Compound	Space group	Method	Remark	Result
langasite-type Ca<sub>3</sub>Al<sub>3</sub>NbSi<sub>2</sub>O<sub>14</sub>	-	DFT-r2SCAN	signs depend on the cell's orientation	Pockels coefficient r<sub>11</sub> 0.76 pm/V; Pockels coefficient r<sub>41</sub> -0.23 pm/V
In<sub>2</sub>AlAsSe<sub>3</sub>	Cm, No. 8	r2SCAN and r2SCAN+rVV10	signs depend on the cell's orientation	Pockels coefficient r<sub>33</sub> -1.28 pm/V; Pockels coefficient r<sub>13</sub> 1.23 pm/V; Pockels coefficient r<sub>21</sub> -0.95 pm/V; Pockels coefficient r<sub>62</sub> -0.04 pm/V
CaZn<sub>2</sub>TeO<sub>6</sub>	R3, No. 146	DFT-r2SCAN	signs depend on the cell's orientation	Pockels coefficient r<sub>33</sub> 2.61 pm/V; Pockels coefficient r<sub>13</sub> 1.85 pm/V; Pockels coefficient r<sub>51</sub> 1.06 pm/V; Pockels coefficient r<sub>11</sub> -0.62 pm/V; Pockels coefficient r<sub>22</sub> -0.39 pm/V; Pockels coefficient r<sub>41</sub> -0.24 pm/V
W<sub>2</sub>MoSe<sub>2</sub>S<sub>4</sub>	P3m1, No. 156	r2SCAN and r2SCAN+rVV10	signs depend on the cell's orientation	Pockels coefficient r<sub>33</sub> 0.69 pm/V; Pockels coefficient r<sub>51</sub> -0.17 pm/V; Pockels coefficient r<sub>13</sub> -0.05 pm/V; Pockels coefficient r<sub>22</sub> -0.02 pm/V
ZnIn3AsTe4	P1	r2SCAN and r2SCAN+rVV10	signs depend on the cell's orientation	Pockels coefficient r<sub>52</sub> -2.79 pm/V; Pockels coefficient r<sub>11</sub> -0.37 pm/V; Pockels coefficient r<sub>32</sub> -0.22 pm/V; Pockels coefficient r<sub>13</sub> 0.22 pm/V; Pockels coefficient r<sub>43</sub> -0.20 pm/V; Pockels coefficient r<sub>51</sub> 0.15 pm/V
LaYCu<sub>2</sub>O<sub>2</sub>Te<sub>2</sub>	P4mm, No. 99	DFT-r2SCAN	signs depend on the cell's orientation	Pockels coefficient r<sub>13</sub> 1.48 pm/V; Pockels coefficient r<sub>33</sub> -0.72 pm/V; Pockels coefficient r<sub>51</sub> -0.31 pm/V
chalcopyrite CuGaS<sub>2</sub>	I-42d, No. 122	DFT-r2SCAN	signs depend on the cell's orientation	Pockels coefficient r<sub>41</sub> -1.89 pm/V; Pockels coefficient r<sub>63</sub> -1.78 pm/V
beta-K<sub>2</sub>Hg<sub>3</sub>Ge<sub>2</sub>S<sub>8</sub>	-	r2SCAN and r2SCAN+rVV10	signs depend on the cell's orientation	Pockels coefficient r<sub>61</sub> 7.83 pm/V; Pockels coefficient r<sub>12</sub> 4.95 pm/V; Pockels coefficient r<sub>43</sub> -2.98 pm/V; Pockels coefficient r<sub>63</sub> 1.58 pm/V; Pockels coefficient r<sub>41</sub> 1.15 pm/V; Pockels coefficient r<sub>52</sub> 1.05 pm/V
GeSiO4	I-4	DFT-r2SCAN	signs depend on the cell's orientation	Pockels coefficient r<sub>63</sub> -1.23 pm/V; Pockels coefficient r<sub>41</sub> -1.13 pm/V; Pockels coefficient r<sub>51</sub> 0.99 pm/V; Pockels coefficient r<sub>13</sub> 0.78 pm/V
BaAl(BO<sub>3</sub>)F<sub>2</sub>	P-62c, No. 190	DFT-r2SCAN	signs depend on the cell's orientation	Pockels coefficient r<sub>11</sub> -1.18 pm/V